First-principles data

Task: estimate the HSE result for Na_i in ZrSiO4 glass (remark: this method failed its lab check; a learned potential made the glass; the carrier often lies away from the defect).
Answer: standard deviation over sites of the transition level above valence band (+1/0) 0.22 eV

Q: What does r²SCAN give for interstitial La (La_i) diffusion in 4H-silicon carbide (charge state +3) (remark: this method missed its lab check)?
A: The migration barrier (within the (0 0 1) plane) is 2.70 eV.